Simulation summary

| formula | symmetry | system | functional | result | experiment |
|---|---|---|---|---|---|
| orthorhombic ScSe₂S | Cmcm, no. 63 | - | vdW-DF3-opt2 | calculated density 4.89 g/cc; energy relative to the most stable decomposition products 47 meV/atom; D(EF) 0.15 per eV per atom | - |
| CsCl-type ScPt | - | - | r²SCAN+rVV10 | calculated density 11.37 g/cc; cohesive energy per atom 6.46 eV per atom; D(EF) 0.54 per eV per atom | - |
| tetragonal TeOF₂ | P4₁, no. 76 | - | r²SCAN+rVV10 | calculated density 5.14 g/cc; cohesive energy per atom 3.65 eV per atom | - |
| trigonal Y₂AsO₂ | P3̄m1, no. 164 | - | r2SCAN | calculated density 5.37 g/cc; energy relative to the most stable decomposition products 111 meV/atom; cohesive energy per atom 6.31 eV per atom; D(EF) 0.32 per eV per atom | - |
| tetragonal NaIr₂P₂ | I4/mmm, no. 139 | - | r2SCAN | calculated density 8.53 g/cc; cohesive energy per atom 5.05 eV per atom; D(EF) 0.22 per eV per atom | - |
| triclinic GdBiI₅Br | P1, no. 1 | - | r²SCAN+rVV10 | calculated density 5.35 g/cc; energy relative to the most stable decomposition products 25 meV/atom; cohesive energy per atom 3.06 eV per atom | - |
| trigonal K₂Pd₇Sb₂ | P321, no. 150 | - | r²SCAN+rVV10 | calculated density 6.19 g/cc; energy relative to the most stable decomposition products 81 meV/atom; cohesive energy per atom 3.79 eV per atom; D(EF) 0.46 per eV per atom | - |
| rhombohedral KZnCrF₆ | R3̄m, no. 166 | - | r²SCAN+U | calculated density 3.66 g/cc | - |
| monoclinic Ni₂SiP₃ | P2₁, no. 4 | - | PBEsol | calculated density 4.94 g/cc; D(EF) 0.29 per eV per atom | - |
| tetragonal zinc metavanadate (ZnV₂O₆) | I4₁22, no. 98 | no spin | r²SCAN+U | calculated density 1.37 g/cc | ZnV2O6 (C2): density = 4.38 g/cm³ (single crystal, X-ray density) |
| orthorhombic selenium dioxide (SeO₂) | Ama2, no. 40 | - | r²SCAN+D4 | calculated density 4.34 g/cc | SeO2 (downeyite, P42/mbc): density = 4.161 g/cm³ (X-ray) |
| tetragonal CsPd₂Sb₂ | I4/mmm, no. 139 | - | r²SCAN+rVV10 | calculated density 6.68 g/cc; energy relative to the most stable decomposition products 66 meV/atom; cohesive energy per atom 3.53 eV per atom; D(EF) 0.47 per eV per atom | - |
| trigonal Tb₄CdO₄Cl₆ | P3̄m1, no. 164 | - | vdW-DF-cx | calculated density 5.49 g/cc | - |
| CaY2O4 | Fd-3m | - | r2SCAN | calculated density 4.23 g/cc; cohesive energy per atom 6.73 eV per atom | - |
| orthorhombic PtSnSe | Pca2₁, no. 29 | - | r2SCAN | calculated density 10.35 g/cc; energy relative to the most stable decomposition products -105 meV/atom; cohesive energy per atom 4.46 eV per atom | - |
| tetragonal GdZr₄C₄N | P4/nmm, no. 129 | - | r2SCAN | calculated density 7.18 g/cc; energy relative to the most stable decomposition products 34 meV/atom; cohesive energy per atom 7.33 eV per atom; D(EF) 0.12 per eV per atom | - |